compound	symmetry	system	method	result
perovskite terbium chromite	-	T = 300 K	r²SCAN+U	median phonon MFP for thermal transport 93 nm; median v_g of heat-carrying phonons 3.2 km/s; median τ_ph (heat carriers) 27 ps
Ca4 S5 Sr1	C2/m, No. 12	T = 300 K	DFT-r2SCAN	median phonon MFP for thermal transport 33 nm; median v_g of heat-carrying phonons 3.1 km/s; median τ_ph (heat carriers) 10 ps
Cs1 Lu1 Se2	R3̄m, No. 166	T = 300 K	r²SCAN+rVV10	median phonon MFP for thermal transport 19 nm; median v_g of heat-carrying phonons 1.6 km/s; median τ_ph (heat carriers) 12 ps
Sr2CuGaO3S	P4/nmm	at 300 K	DFT-r2SCAN	median phonon MFP for thermal transport 6.2 nm; median v_g of heat-carrying phonons 2.6 km/s; median τ_ph (heat carriers) 3.0 ps
Al1 Cu1 S1 Te1	I2₁2₁2₁, No. 24	T = 300 K	DFT-r2SCAN	median phonon MFP for thermal transport 110 nm; median v_g of heat-carrying phonons 2.3 km/s; median τ_ph (heat carriers) 44 ps
Al4 Mn1 Se8 Zn1	C2, No. 5	T = 300 K	DFT-r2SCAN	median phonon MFP for thermal transport 110 nm; median v_g of heat-carrying phonons 2.3 km/s; median τ_ph (heat carriers) 45 ps
C3 Ca3 Se1	P1, No. 1	T = 600 K	DFT-r2SCAN	median phonon MFP for thermal transport 6.7 nm; median v_g of heat-carrying phonons 3.7 km/s; median τ_ph (heat carriers) 1.7 ps
O6 Pt1 Sr2 Ti1	P2₁/c, No. 14	T = 300 K	DFT-r2SCAN	median phonon MFP for thermal transport 13 nm; median v_g of heat-carrying phonons 3.0 km/s; median τ_ph (heat carriers) 4.7 ps
Ge1 P2 S6	R3, No. 146	T = 600 K	r²SCAN+rVV10	median phonon MFP for thermal transport 37 nm; median v_g of heat-carrying phonons 3.3 km/s; median τ_ph (heat carriers) 9.8 ps
MoPt2-type WPt₂	-	T = 600 K	DFT-r2SCAN	median phonon MFP for thermal transport 9.6 nm; median v_g of heat-carrying phonons 1.8 km/s; median τ_ph (heat carriers) 6.0 ps
Pt2 S3 Se1	C2/m, No. 12	T = 600 K	r²SCAN+rVV10	median phonon MFP for thermal transport 100 nm; median v_g of heat-carrying phonons 2.8 km/s; median τ_ph (heat carriers) 30 ps
Nb1 O8 V3	Cm, No. 8	T = 300 K	r²SCAN+U	median phonon MFP for thermal transport 36 nm; median v_g of heat-carrying phonons 3.5 km/s; median τ_ph (heat carriers) 9.3 ps
Cu1 Ge4 O12 Y2	P1̄, No. 2	T = 300 K	DFT-r2SCAN	median phonon MFP for thermal transport 25 nm; median v_g of heat-carrying phonons 2.9 km/s; median τ_ph (heat carriers) 7.5 ps
Ge1 Pd1 Se3	C2/m, No. 12	T = 600 K	r²SCAN+rVV10	median phonon MFP for thermal transport 16 nm; median v_g of heat-carrying phonons 2.0 km/s; median τ_ph (heat carriers) 6.8 ps
BaGa2Se4	I422	at 600 K	r²SCAN+rVV10	median phonon MFP for thermal transport 9.4 nm; median v_g of heat-carrying phonons 1.8 km/s; median τ_ph (heat carriers) 5.6 ps
CoGeRuO6	P-31c	at 600 K	r²SCAN+U	median phonon MFP for thermal transport 14 nm; median v_g of heat-carrying phonons 3.5 km/s; median τ_ph (heat carriers) 4.2 ps
Li3BN2	P21/c	at 300 K	DFT-r2SCAN	median phonon MFP for thermal transport 9.1 nm; median v_g of heat-carrying phonons 4.8 km/s; median τ_ph (heat carriers) 1.8 ps
O8 Sr3 Ta2	C2/c, No. 15	T = 600 K	DFT-r2SCAN	median phonon MFP for thermal transport 25 nm; median v_g of heat-carrying phonons 2.5 km/s; median τ_ph (heat carriers) 7.5 ps
C40 titanium disilicide	-	T = 300 K	DFT-r2SCAN	median phonon MFP for thermal transport 41 nm; median v_g of heat-carrying phonons 4.2 km/s; median τ_ph (heat carriers) 10 ps
hcp aluminum	P6₃/mmc, No. 194	T = 300 K	DFT-r2SCAN	median phonon MFP for thermal transport 6.6 nm; median v_g of heat-carrying phonons 3.3 km/s; median τ_ph (heat carriers) 1.6 ps
Ba1 Cu1 F5	Immm, No. 71	T = 300 K	DFT-r2SCAN	median phonon MFP for thermal transport 2.5 nm; median v_g of heat-carrying phonons 2.0 km/s; median τ_ph (heat carriers) 1.3 ps
thoria (ThO₂)	Fm3̄m, No. 225	T = 300 K	DFT-r2SCAN	median phonon MFP for thermal transport 21 nm; median v_g of heat-carrying phonons 3.2 km/s; median τ_ph (heat carriers) 8.0 ps
Bi2 Cl1 O4 Yb1	P4/mmm, No. 123	T = 600 K	DFT-r2SCAN	median phonon MFP for thermal transport 11 nm; median v_g of heat-carrying phonons 2.2 km/s; median τ_ph (heat carriers) 5.2 ps
Na2CaP4O12	P4/nbm	at 300 K	DFT-r2SCAN	median phonon MFP for thermal transport 8.0 nm; median v_g of heat-carrying phonons 2.9 km/s